Calculated properties

With r²SCAN, we obtain for barium metaniobate [Pbam, orthorhombic] an energy of the self-trapped hole level above the valence band maximum of 1.59 eV and a self-trapping energy EST of a hole of 0.46 eV.

Calculations on Hf3GeO8 [I-42m, tetragonal] with r2SCAN+rVV10 yield an energy of the self-trapped hole level above the valence band maximum of 1.55 eV and a self-trapping energy EST of a hole of 0.51 eV.